Simulation summary

| compound | space group | theory | result |
|---|---|---|---|
| Bi3 Fe1 Nb12 O36 | No. 1 | r²SCAN | unit cell volume 672.4 Å³; number of formula units Z 1 |
| Be1 Li1 Sb1 | No. 186 | GGA-PBE | volume of the unit cell 101.8 Å³; number of formula units Z 2 |
| LaAuO3 | Pbcm | r²SCAN | unit cell volume (Z = 4) 302.6 Å³ |
| Cd2 K1 Na1 P2 | No. 58 | r²SCAN | unit cell volume 306.2 Å³; number of formula units Z 2 |
| V3Fe3Si2 | R-3m | r²SCAN | unit-cell volume (hexagonal axes, Z = 9) 868.3 Å³ |
| Mo2 N3 W1 | No. 187 | GGA-PBEsol | cell volume V 118.3 Å³; number of formula units Z 2; volume per atom 9.855 Å³ |
| beta-MoSi2 | P6222 | r²SCAN | unit cell volume 119.7 Å³; number of formula units Z 3 |
| Al2 Ni6 Zr3 | No. 187 | r²SCAN | unit cell volume (11 atoms) 158.6 Å³; volume per atom 14.42 Å³ |
| Au1 Cl6 Cs2 Sc1 | No. 164 | PET-OMat-S (machine-learned potential) | volume of the conventional unit cell (Z = 1) 316.3 Å³ |
| Cr1 S6 Ta2 | No. 12 | r2SCAN+D3(BJ) | cell volume V (18 atoms) 355.0 Å³ |
| Al3 Lu1 O6 | No. 33 | r²SCAN | unit cell volume 414.4 Å³; number of formula units Z 4 |
| Ni2 O4 Pd1 | No. 65 | GGA-PBEsol | cell volume (Z = 2) 143.6 Å³ |
| Ag1 Ga1 Sc1 | No. 187 | LDA | unit cell volume (3 atoms) 51.54 Å³ |
| Li1 O4 Si1 V1 | No. 91 | r2SCAN+U | unit cell volume 255.4 Å³; number of atoms in the cell 28; volume per atom 9.120 Å³ |
| RaAuF6 | P-1 | r²SCAN | unit-cell volume (Z = 1) 123.8 Å³ |
| ordered SrNi<sub>2</sub>Mg<sub>1.5</sub>Zn<sub>1.5</sub> | No. 65 | r2SCAN-L | cell volume V (24 atoms) 436.8 Å³ |
| Cu1 Sr1 Te3 Y1 | No. 11 | r2SCAN+rVV10 | unit cell volume 366.4 Å³; number of formula units Z 2 |
| AlB2-type VB2 | P6/mmm | GGA-PBEsol | cell volume V 23.03 Å³; number of atoms in the cell 3 |
| Cu1 I2 O2 Sr2 | No. 139 | PBE+D3 | cell volume (14 atoms) 330.0 Å³ |
| O4 Pt1 Se1 | No. 82 | SCAN | unit cell volume (12 atoms) 160.4 Å³ |
| Al1 As2 Ga3 N1 Sb1 | No. 6 | GGA-PBEsol | volume of the conventional unit cell 163.0 Å³; number of atoms in the cell 8; volume per atom 20.38 Å³ |
| LuTl3 | Pm-3m | r²SCAN | unit cell volume (4 atoms) 103.3 Å³ |
| In1 Sc1 Sn1 | No. 63 | r²SCAN | cell volume 278.3 Å³; number of formula units Z 4 |
| As4 K1 Na1 Rh4 | No. 123 | r²SCAN | cell volume V 203.5 Å³; number of formula units Z 1; volume per atom 20.35 Å³ |